1. orthorhombic La2CuSbS5 (Ima2), p-type carriers: HSE06 + SOC max. power factor/τ (T = 300 K) 18 ×10¹⁰ W/(m K² s), max. power factor/τ (T = 600 K) 27 ×10¹⁰ W/(m K² s), max. power factor/τ (T = 900 K) 27 ×10¹⁰ W/(m K² s)
2. monoclinic Bi3ScS6 (P2_1/m), mobile electrons: HSE06 + SOC max. power factor/τ (T = 300 K) 4.3 ×10¹⁰ W/(m K² s), max. power factor/τ (T = 600 K) 9.3 ×10¹⁰ W/(m K² s), max. power factor/τ (T = 900 K) 12 ×10¹⁰ W/(m K² s)
3. β-V2O5, mobile electrons: HSE06 + SOC max. power factor/τ (T = 300 K) 9.6 ×10¹⁰ W/(m K² s), max. power factor/τ (T = 600 K) 24 ×10¹⁰ W/(m K² s), max. power factor/τ (T = 900 K) 37 ×10¹⁰ W/(m K² s)
4. tetragonal Ca2Mg2As2O (I4/mmm), p-type carriers: r2SCAN + SOC max. power factor/τ (T = 300 K) 13 ×10¹⁰ W/(m K² s), max. power factor/τ (T = 600 K) 49 ×10¹⁰ W/(m K² s), max. power factor/τ (T = 900 K) 90 ×10¹⁰ W/(m K² s)
5. c-Zr3N4 (I-43d), mobile electrons: r2SCAN + SOC (remark: The undoped crystal's own electrons and holes change the coefficient by 10 μV/K or more up to 10¹⁸ per cm³ at 900 K, and the second set's often at heavier doping and lower temperature too. Those values hang on the gap, and on giving electrons and holes the same relaxation time. r2SCAN usually makes a gap too narrow. HSE06 gives these bands a gap of 1.53 eV) max. power factor/τ (T = 300 K) 5.2 ×10¹⁰ W/(m K² s), max. power factor/τ (T = 600 K) 14 ×10¹⁰ W/(m K² s), max. power factor/τ (T = 900 K) 26 ×10¹⁰ W/(m K² s)
6. tetragonal Pt4SeS3 (P-4m2), p-type carriers: r2SCAN + SOC (remark: The undoped crystal's own electrons and holes change the coefficient by 10 μV/K or more up to 10¹⁸ per cm³ at 600 K and up to 10¹⁹ at 900 K, and the second set's often at heavier doping and lower temperature too. Those values hang on the gap, and on giving electrons and holes the same relaxation time. r2SCAN usually makes a gap too narrow. HSE06 gives these bands a gap of 1.44 eV) maximum PF/τ at 300 K with a Seebeck coefficient of at least 100 μV/K in magnitude 20 ×10¹⁰ W/(m K² s)
7. monoclinic Pb2PdCl6 (P2_1/c), mobile electrons: HSE06 + SOC (remark: The electrons are so heavy that they may hop rather than move in bands, which the calculation assumes) max. power factor/τ (T = 300 K) 8.1 ×10¹⁰ W/(m K² s), max. power factor/τ (T = 600 K) 6.1 ×10¹⁰ W/(m K² s), max. power factor/τ (T = 900 K) 4.5 ×10¹⁰ W/(m K² s)
8. SrCuScTe2S (Cmcm), electrons: r2SCAN + SOC (remark: The undoped crystal's own electrons and holes change the coefficient by 10 μV/K or more up to 10¹⁸ per cm³ at 600 K and up to 10¹⁹ at 900 K, and the second set's often at heavier doping and lower temperature too. Those values hang on the gap, and on giving electrons and holes the same relaxation time. r2SCAN usually makes a gap too narrow. HSE06 gives these bands a gap of 0.90 eV) max. power factor/τ (T = 300 K) 3.3 ×10¹⁰ W/(m K² s), max. power factor/τ (T = 600 K) 10 ×10¹⁰ W/(m K² s), max. power factor/τ (T = 900 K) 19 ×10¹⁰ W/(m K² s)
9. RbV3O8 (P21/m), electrons: HSE06 + SOC max. power factor/τ (T = 300 K) 6.8 ×10¹⁰ W/(m K² s), max. power factor/τ (T = 600 K) 11 ×10¹⁰ W/(m K² s), max. power factor/τ (T = 900 K) 13 ×10¹⁰ W/(m K² s)
10. LiNb3O8 (Cmcm), holes: HSE06 + SOC (remark: The holes are so heavy that they may hop rather than move in bands, which the calculation assumes) max. power factor/τ (T = 300 K) 10 ×10¹⁰ W/(m K² s), max. power factor/τ (T = 600 K) 16 ×10¹⁰ W/(m K² s), max. power factor/τ (T = 900 K) 18 ×10¹⁰ W/(m K² s)
11. SrCa3Te4 (Cmmm), holes: r2SCAN + SOC max. power factor/τ (T = 300 K) 5.1 ×10¹⁰ W/(m K² s), max. power factor/τ (T = 600 K) 14 ×10¹⁰ W/(m K² s), max. power factor/τ (T = 900 K) 24 ×10¹⁰ W/(m K² s)
12. AuInO2 (R-3m), electrons: r2SCAN + SOC (remark: The undoped crystal's own electrons and holes change the coefficient by 10 μV/K or more up to 10¹⁸ per cm³ at 300 K, up to 10¹⁹ at 600 K and up to 10²⁰ at 900 K, and the second set's often at heavier doping and lower temperature too. Those values, of which some even have their sign reversed, hang on the gap, and on giving electrons and holes the same relaxation time. r2SCAN usually makes a gap too narrow. HSE06 gives these bands a gap of 0.95 eV) maximum PF/τ at 900 K with a Seebeck coefficient of at least 100 μV/K in magnitude 12 ×10¹⁰ W/(m K² s)
13. monoclinic SmTiO3Cl (C2/m), mobile electrons: r2SCAN + SOC (remark: The electrons are so heavy that they may hop rather than move in bands, which the calculation assumes) max. power factor/τ (T = 300 K) 8.2 ×10¹⁰ W/(m K² s), max. power factor/τ (T = 600 K) 13 ×10¹⁰ W/(m K² s), max. power factor/τ (T = 900 K) 15 ×10¹⁰ W/(m K² s)
14. cubic La3Au3Sb4 (I-43d), mobile electrons: r2SCAN + SOC (remark: The undoped crystal's own electrons and holes change the coefficient by 10 μV/K or more up to 10¹⁸ per cm³ at 600 K and up to 10¹⁹ at 900 K, and the second set's often at heavier doping and lower temperature too. Those values hang on the gap, and on giving electrons and holes the same relaxation time. r2SCAN usually makes a gap too narrow. HSE06 gives these bands a gap of 0.77 eV) max. power factor/τ (T = 300 K) 13 ×10¹⁰ W/(m K² s), max. power factor/τ (T = 600 K) 32 ×10¹⁰ W/(m K² s), max. power factor/τ (T = 900 K) 45 ×10¹⁰ W/(m K² s)
15. dittmarite-type KMgPO4·H2O, p-type carriers: r2SCAN + SOC (remark: The holes are so heavy that they may hop rather than move in bands, which the calculation assumes) max. power factor/τ (T = 300 K) 9.5 ×10¹⁰ W/(m K² s), max. power factor/τ (T = 600 K) 11 ×10¹⁰ W/(m K² s), max. power factor/τ (T = 900 K) 12 ×10¹⁰ W/(m K² s)
16. hexagonal YNb3S6 (P6_3/mcm), mobile electrons: r2SCAN + SOC (remark: The undoped crystal's own electrons and holes change the coefficient by 10 μV/K or more up to 10¹⁸ per cm³ at 600 K and up to 10¹⁹ at 900 K, and the second set's often at heavier doping and lower temperature too. Those values hang on the gap, and on giving electrons and holes the same relaxation time. r2SCAN usually makes a gap too narrow. HSE06 gives these bands a gap of 0.85 eV) max. power factor/τ (T = 300 K) 8.7 ×10¹⁰ W/(m K² s)
17. rhombohedral NaNbO3 (R3c), mobile electrons: r2SCAN + SOC max. power factor/τ (T = 300 K) 26 ×10¹⁰ W/(m K² s), max. power factor/τ (T = 600 K) 65 ×10¹⁰ W/(m K² s), max. power factor/τ (T = 900 K) 96 ×10¹⁰ W/(m K² s)
18. rhombohedral Cd4ZnS5 (R3m), mobile electrons: r2SCAN + SOC max. power factor/τ (T = 300 K) 1.6 ×10¹⁰ W/(m K² s), max. power factor/τ (T = 600 K) 4.4 ×10¹⁰ W/(m K² s), max. power factor/τ (T = 900 K) 7.9 ×10¹⁰ W/(m K² s)
19. orthorhombic CuSnAsS4 (Imma), mobile electrons: HSE06 + SOC maximum PF/τ at 300 K with a Seebeck coefficient of at least 100 μV/K in magnitude 5.1 ×10¹⁰ W/(m K² s)
20. orthorhombic Sr2CaAsN (Imma), p-type carriers: r2SCAN + SOC (remark: The undoped crystal's own electrons and holes change the coefficient by 10 μV/K or more up to 10¹⁸ per cm³ at 900 K, and the second set's often at heavier doping and lower temperature too. Those values hang on the gap, and on giving electrons and holes the same relaxation time. r2SCAN usually makes a gap too narrow. HSE06 gives these bands a gap of 1.09 eV) max. power factor/τ (T = 300 K) 8.3 ×10¹⁰ W/(m K² s), max. power factor/τ (T = 600 K) 29 ×10¹⁰ W/(m K² s), max. power factor/τ (T = 900 K) 51 ×10¹⁰ W/(m K² s)
21. tetragonal Mg(BH4)2 (P4_2nm), mobile electrons: r2SCAN + SOC max. power factor/τ (T = 300 K) 3.3 ×10¹⁰ W/(m K² s), max. power factor/τ (T = 600 K) 9.1 ×10¹⁰ W/(m K² s), max. power factor/τ (T = 900 K) 17 ×10¹⁰ W/(m K² s)
22. trigonal Cu2GaAlO4 (P-3m1), p-type carriers: r2SCAN + SOC max. power factor/τ (T = 300 K) 57 ×10¹⁰ W/(m K² s), max. power factor/τ (T = 600 K) 86 ×10¹⁰ W/(m K² s), max. power factor/τ (T = 900 K) 100 ×10¹⁰ W/(m K² s)
23. trigonal Sr3Ga3Ge2NbO14 (P321), mobile electrons: HSE06 + SOC max. power factor/τ (T = 300 K) 6.0 ×10¹⁰ W/(m K² s), max. power factor/τ (T = 600 K) 14 ×10¹⁰ W/(m K² s), max. power factor/τ (T = 900 K) 18 ×10¹⁰ W/(m K² s)
24. AgCu2SbS4 (I-42m), electrons: HSE06 + SOC max. power factor/τ (T = 300 K) 4.0 ×10¹⁰ W/(m K² s), max. power factor/τ (T = 600 K) 12 ×10¹⁰ W/(m K² s), max. power factor/τ (T = 900 K) 20 ×10¹⁰ W/(m K² s)
25. orthorhombic BaMg2O3 (Immm), mobile electrons: r2SCAN + SOC maximum PF/τ at 300 K with a Seebeck coefficient of at least 100 μV/K in magnitude 3.5 ×10¹⁰ W/(m K² s), maximum PF/τ at 600 K with a Seebeck coefficient of at least 100 μV/K in magnitude 11 ×10¹⁰ W/(m K² s)
26. C3H4LiN7O (P-1), holes: HSE06 + SOC max. power factor/τ (T = 300 K) 13 ×10¹⁰ W/(m K² s), max. power factor/τ (T = 600 K) 17 ×10¹⁰ W/(m K² s), max. power factor/τ (T = 900 K) 19 ×10¹⁰ W/(m K² s)
27. orthorhombic Mg2HgS3 (Fdd2), mobile electrons: HSE06 + SOC max. power factor/τ (T = 300 K) 2.0 ×10¹⁰ W/(m K² s), max. power factor/τ (T = 600 K) 5.6 ×10¹⁰ W/(m K² s), max. power factor/τ (T = 900 K) 9.8 ×10¹⁰ W/(m K² s)
28. marcasite-type RuTe2, mobile electrons: r2SCAN + SOC (remark: The undoped crystal's own electrons and holes change the coefficient by 10 μV/K or more up to 10¹⁹ per cm³ at 600 K and up to 10¹⁹ at 900 K, and the second set's often at heavier doping and lower temperature too. Those values, of which some even have their sign reversed, hang on the gap, and on giving electrons and holes the same relaxation time. r2SCAN usually makes a gap too narrow. HSE06 gives these bands a gap of 0.97 eV) max. power factor/τ (T = 300 K) 14 ×10¹⁰ W/(m K² s), max. power factor/τ (T = 600 K) 54 ×10¹⁰ W/(m K² s), max. power factor/τ (T = 900 K) 93 ×10¹⁰ W/(m K² s)
29. zircon-type SmAsO4, p-type carriers: r2SCAN + SOC max. power factor/τ (T = 300 K) 33 ×10¹⁰ W/(m K² s), max. power factor/τ (T = 600 K) 54 ×10¹⁰ W/(m K² s), max. power factor/τ (T = 900 K) 60 ×10¹⁰ W/(m K² s)
30. monoclinic Ba3Si2As4 (C2/c), mobile electrons: HSE06 + SOC maximum PF/τ at 300 K with a Seebeck coefficient of at least 100 μV/K in magnitude 4.8 ×10¹⁰ W/(m K² s)
31. rhombohedral Al2S3 (R-3c), mobile electrons: HSE06 + SOC max. power factor/τ (T = 300 K) 5.9 ×10¹⁰ W/(m K² s), max. power factor/τ (T = 600 K) 24 ×10¹⁰ W/(m K² s), max. power factor/τ (T = 900 K) 46 ×10¹⁰ W/(m K² s)
32. tetragonal LiSi2B (P4_2/nmc), mobile electrons: r2SCAN + SOC max. power factor/τ (T = 300 K) 41 ×10¹⁰ W/(m K² s), max. power factor/τ (T = 600 K) 86 ×10¹⁰ W/(m K² s), max. power factor/τ (T = 900 K) 110 ×10¹⁰ W/(m K² s)